DFT results

r²SCAN+U gives monoclinic CaLaNiFeO6 in Pc, monoclinic a phonon entropy Sph(50 K) of 10 J/(mol K), a phonon entropy Sph(100 K) of 45 J/(mol K), a phonon entropy Sph(200 K) of 130 J/(mol K), a phonon entropy Sph(298 K) of 204 J/(mol K), a phonon entropy Sph(600 K) of 359 J/(mol K) and a phonon entropy Sph(1000 K) of 482 J/(mol K).

DFT-r2SCAN predicts that tetragonal Ba4YMg5 in P4/mmm, tetragonal has an energy above hull (E_hull) of 41 meV/atom, a cohesive energy (E_coh) of 2.12 eV per atom, a Fermi-level density of states of 0.80 per eV per atom, a bare linear specific-heat coefficient γb of 18.8 mJ/(mol K²) and a mass per unit volume of 3.28 g cm⁻³.

r²SCAN, harmonic gives cubic TaMn in Pm-3m, cubic a ratio of upper to lower edge energy of the lowest-energy phonon gap with the r2SCAN meta-GGA (taken as 1 if gapless) of 1, a zero-point energy (r2SCAN) of 38.7 meV/atom and a vibrational entropy S_vib at 298 K (r2SCAN) of 55.4 J/(mol K).

r²SCAN+rVV10 predicts that amorphous Al79La14B7 oxynitride with 10% N (remark: a learned potential made the glass) has a vibrational entropy (300 K) of 1.78 k_B per atom and a vibrational zero-point energy of 88.7 meV/atom.

r²SCAN, harmonic gives cubic ScPt7 in Fm-3m, cubic a ratio of upper to lower edge energy of the lowest-energy phonon gap with the r2SCAN meta-GGA (taken as 1 if gapless) of 1.15, a zero-point energy (r2SCAN) of 23.6 meV/atom and a vibrational entropy S_vib at 298 K (r2SCAN) of 317.6 J/(mol K).

r²SCAN+rVV10 predicts that rhombohedral Ac2RhBr in R-3m, rhombohedral has an energy above hull (E_hull) of 0.0 meV/atom, a cohesive energy (E_coh) of 5.04 eV per atom, a Fermi-level density of states of 0.20 per eV per atom, a bare linear specific-heat coefficient γb of 1.84 mJ/(mol K²), a mass per unit volume of 8.07 g cm⁻³ and a spin-orbit-corrected formation energy per atom of -1.284 eV per atom.

DFT-r2SCAN predicts that monoclinic ordered CdAs0.25P1.75 in P2, monoclinic has an αV/3 (300 K) of 8.239 ppm/°C, an overall Grueneisen parameter (T = 300 K) of 0.777, a CP(T = 300 K) of 67.02 J/(mol K) and a third-law entropy at 298.15 K of 92.79 J/(mol K).

PBEsol+DMFT gives tetragonal RhPt3Pd2 in P4/mmm, tetragonal an electronic specific-heat coefficient γ of 27.210 mJ/(mol K²).

DFT-r2SCAN gives CaLaPd2Pt6B2 in P6/mmm an energy above hull (E_hull) of 0.0 meV/atom, a cohesive energy (E_coh) of 5.90 eV per atom, a Fermi-level density of states of 0.24 per eV per atom, a bare linear specific-heat coefficient γb of 6.8 mJ/(mol K²), a mass per unit volume of 13.41 g cm⁻³ and a spin-orbit-corrected formation energy per atom of -0.817 eV per atom.

r²SCAN+U+rVV10 predicts that monoclinic FrV2Cl8 in C2/m, monoclinic has an energy above hull (E_hull) of 87 meV/atom, a Fermi-level density of states of 0.64 per eV per atom, a bare linear specific-heat coefficient γb of 16.7 mJ/(mol K²), a mass per unit volume of 2.90 g cm⁻³ and a spin-orbit-corrected formation energy per atom of -1.471 eV per atom.

DFT-PBEsol gives tetragonal K2NiCl4 in P4/mmm, tetragonal a third-law entropy at 298.15 K of 261.66 J/(mol K).

PBEsol+DMFT gives orthorhombic Sc2Rh2Zn in Immm, orthorhombic an electronic specific-heat coefficient γ of 6.940 mJ/(mol K²).